First-principles data

trigonal C3 Mo1 Si1 Ta1 [#156]; hybrid DFT (HSE06); bulk modulus K: 232 GPa
tetragonal Al1 Ni4 Zn3 [#139]; SevenNet-l3i5 (machine-learned potential); bulk modulus K: 156 GPa
orthorhombic Co1 Nb2 Si2 [#71]; PET-OMat-S (machine-learned potential); bulk modulus K: 201 GPa
Y3Rh9Sn3B2 [P-62m]; DFT (r2SCAN); bulk modulus K: 178 GPa
cubic Ca2 Fe2 O7 [#227]; r2SCAN+U; bulk modulus K: 143 GPa
orthorhombic Ir1 Pd3 V2 [#25]; DFT (r2SCAN); bulk modulus K: 205 GPa
tetragonal As2 O1 Sr4 [#139]; r2SCAN+rVV10; bulk modulus K: 53 GPa
tetragonal As1 Ge1 Zr4 [#124]; DFT (r2SCAN); bulk modulus K: 130 GPa
UCuP2 [P4/nmm]; SevenNet-0 (machine-learned potential); bulk modulus K: 101 GPa
V4Mo3Cr2 [C2/m]; DFT (r2SCAN); bulk modulus K: 237 GPa
trigonal Hg1 Mg3 Mn2 S6 [#156]; DFT (PBEsol) (remark: not the ground state); bulk modulus K: 61 GPa
osbornite (TiN); r2SCAN+D3; bulk modulus K: 306 GPa [expt.: bulk modulus 325 GPa (cubic)]